First-principles data

Formula & Space group & Method & Result \\
\hline
Mg$_{8}$InBi$_{6}$ & R$\bar{3}$ & r2SCAN+rVV10 & ε$_{2}$^inter(3 eV) 22; ε$_{2}$^inter(5 eV) 6.8 \\
Pd$_{6}$AgZn & C2/m & DFT (r2SCAN) & ε$_{2}$^inter(0.5 eV) 73; ε$_{2}$^inter(0.75 eV) 54; ε$_{2}$^inter(1 eV) 42; ε$_{2}$^inter(1.25 eV) 35; ε$_{2}$^inter(1.5 eV) 29; ε$_{2}$^inter(2 eV) 20 \\